Computed values

With r2SCAN+U, we obtain for RbLuFeO3 (Cmcm) an electron density-of-states effective mass of 0.53 m_e, an effective conduction band density of states (300 K) of 9.7e+18 per cm³, a gap to the next-higher conduction band in the same spin channel of 0.21 eV, a hole effective mass m_p* of 2.7 m_e, a hole DOS effective mass of 4.8 m_e and a N_V (300 K) of 2.6e+20 per cm³.
With HSE06, we obtain for Sr2CuMnO3S (P4/nmm) a calculated lowest direct bandgap of 0.28 eV.